Calculated properties

At the EAM (force field) level, Ta₂Co₃Ni in R3̄m shows a cell volume V (hexagonal axes) of 232.8 Å³, a number of formula units Z of 3 and a volume per atom of 12.94 Å³.

At the r2SCAN level, Al₇P₅Sb₂ in R3m shows a cell volume (hexagonal axes, 42 atoms) of 960.4 Å³.

At the PBE level, Sc₉W₄Co in P6₃/mmc shows a cell volume V of 572.3 Å³ and a number of atoms in the cell of 28.

At the r2SCAN level, NiPd2GaTe2 in P63/mmc shows a unit cell volume (12 atoms) of 245.6 Å³.

At the r2SCAN level, In₈N₇Sb in Cm (remark: doubtful: the k-mesh, or the interpolation on it, may be too coarse) shows a unit-cell volume (Z = 2) of 556.9 Å³ and a volume per atom of 17.40 Å³.

At the SevenNet-l3i5 (machine-learned potential) level, AgCu₃Ni₂Sn₂ in Pmm2 shows a unit-cell volume of 117.5 Å³, a number of atoms in the cell of 8 and a volume per atom of 14.69 Å³.

At the mBEEF level, V2S3 in R-3c shows a conventional cell volume (hexagonal axes, 30 atoms) of 467.4 Å³.

At the r2SCAN level, Pt₇Ga in Fm3̄m shows a conventional cell volume of 484.5 Å³ and a number of atoms in the cell of 32.

At the r2SCAN level, AlFe₂Si in Fm3̄m shows a volume of the conventional unit cell of 173.0 Å³ and a number of formula units Z of 4.

At the r2SCAN level, YNbGe in P4/nmm shows a cell volume of 127.4 Å³ and a number of atoms in the cell of 6.

According to HSE06, Ti₃Mo₂ in R3̄m has a unit-cell volume (hexagonal axes, 15 atoms) of 242.6 Å³.

At the r2SCANh level, CaSn₂Ge(SO₄)₆ in R3 shows a cell volume (hexagonal axes) of 1537 Å³, a number of formula units Z of 3 and a volume per atom of 15.07 Å³.

According to PBEsol, W₄FeNiB₄ in C2/m has a unit cell volume (Z = 2) of 202.8 Å³ and a volume per atom of 10.14 Å³.

At the r2SCAN+rVV10 level, NO2 in P-3m1 shows a conventional cell volume of 152.3 Å³ and a number of atoms in the cell of 12.

At the r2SCAN level, SnPb4Ge5 in I-4 shows a unit cell volume (20 atoms) of 625.1 Å³ and a volume per atom of 31.25 Å³.

According to r2SCAN, sulvanite-type copper niobium sulfide in P4̄3m has a cell volume V of 165.1 Å³ and a number of atoms in the cell of 8.

At the r2SCAN level, Ag₂CrSi in F4̄3m shows a unit-cell volume (Z = 4) of 256.5 Å³.

According to PBEsol, Na₂HgF₅ in P4/mmm has a unit cell volume of 142.4 Å³ and a number of atoms in the cell of 8.

At the PET-OMat-S+D3(BJ) (machine-learned potential) level, Hf₃S₅Se in Cm shows a cell volume V of 397.4 Å³, a number of formula units Z of 2 and a volume per atom of 22.08 Å³.

At the PET-OMAD-S (machine-learned potential) level, Ti₃CuB₄ in Pmmm shows a cell volume of 77.94 Å³ and a number of formula units Z of 1.

According to HSE06, ferrous pyrophosphate in P1̄ has a unit cell volume of 126.2 Å³ and a number of atoms in the cell of 11.

According to r2SCAN, tetragonal barium carbide has a unit cell volume of 140.3 Å³ and a number of atoms in the cell of 6.

According to HSE06, Ta8Si3C in P422 has a cell volume (12 atoms) of 182.7 Å³.

According to r2SCAN+U, NaFeF4 in Cmmm has a cell volume (Z = 2) of 154.1 Å³.

At the r2SCAN level, Li₄Rh₂AlGa in P4̄m2 shows a unit-cell volume (8 atoms) of 105.2 Å³.

According to PBEsol, Mo₂HfCN₂ in P3m1 has a unit-cell volume (6 atoms) of 63.17 Å³ and a volume per atom of 10.53 Å³.

According to r2SCAN+D4, BTeOF₇ in P1̄ has a cell volume of 273.2 Å³, a number of atoms in the cell of 20 and a volume per atom of 13.66 Å³.

According to HISS, Y₂PbC in P6₃/mmc has a unit cell volume of 182.0 Å³ and a number of formula units Z of 2.

According to r2SCAN, Sb₂O₃(TeO₃)₂ in P2₁/c has a unit-cell volume (52 atoms) of 728.5 Å³ and a volume per atom of 14.01 Å³.

At the r2SCAN level, Ta2VRe in Fm-3m shows a unit cell volume (16 atoms) of 255.4 Å³ and a volume per atom of 15.96 Å³.

At the SCAN+rVV10 level, CaHfN₂ in I4₁/amd shows a cell volume of 203.1 Å³, a number of atoms in the cell of 16 and a volume per atom of 12.69 Å³.

At the r2SCAN level, Ti₄ZnInP₂ in P6̄m2 shows a unit-cell volume (Z = 1) of 138.7 Å³.